Simulation summary

crystal & space group & method & net moment [μB/formula unit] \\
\hline
monoclinic Nb2Se & C2/m, No. 12 & r2SCAN+rVV10 & 0.00 \\